Simulation summary

According to HSE, Ba_Si in non-crystalline N0.5714Si0.4286 (mean over sites) (remark: this method missed its lab check in oxides; a learned potential made the glass; only 2 of 6 sites gave a value) has a vertical CTL (-2 → -1) vs. VBM of 0.86 eV and a vertical charge transition level below the CBM, charge -2 to -1 of 3.48 eV.
At the HSE level, Pt_Si in non-crystalline Si0.4N0.4O0.2 (mean over sites) (remark: this method missed its lab check in oxides; a learned potential made the glass) shows a vertical CTL (0 → -1) vs. VBM of 2.91 eV, a vertical charge transition level below the CBM, charge 0 to -1 of 1.78 eV, a vertical CTL (-1 → 0) vs. VBM of 0.68 eV, a vertical charge transition level below the CBM, charge -1 to 0 of 4.01 eV, a vertical CTL (-1 → -2) vs. VBM of 3.90 eV and a vertical charge transition level below the CBM, charge -1 to -2 of 0.79 eV.
According to HSE, Zn_i in non-crystalline Hf0.3333O0.6667 (mean over sites) (remark: this method missed its lab check; a learned potential made the glass) has a vertical CTL (+1 → +2) vs. VBM of 2.20 eV, a vertical charge transition level below the CBM, charge +1 to +2 of 3.41 eV, a vertical CTL (+1 → 0) vs. VBM of 4.60 eV, a vertical charge transition level below the CBM, charge +1 to 0 of 1.02 eV, a vertical CTL (0 → +1) vs. VBM of 2.06 eV and a vertical charge transition level below the CBM, charge 0 to +1 of 3.55 eV.
According to HSE, Si on Hf's site in amorphous HfSiO4 (mean over sites) (remark: this method missed its lab check; a learned potential made the glass) has a vertical CTL (-2 → -1) vs. VBM of 1.91 eV and a vertical charge transition level below the CBM, charge -2 to -1 of 4.03 eV.
At the HSE level, N_i in non-crystalline Zr0.3333O0.6667 (mean over sites) (remark: this method missed its lab check; a learned potential made the glass) shows a vertical CTL (-2 → -1) vs. VBM of 0.73 eV, a vertical charge transition level below the CBM, charge -2 to -1 of 4.46 eV, a vertical CTL (-2 → -3) vs. VBM of 4.03 eV, a vertical charge transition level below the CBM, charge -2 to -3 of 1.18 eV, a vertical CTL (-3 → -2) vs. VBM of 1.34 eV and a vertical charge transition level below the CBM, charge -3 to -2 of 3.84 eV.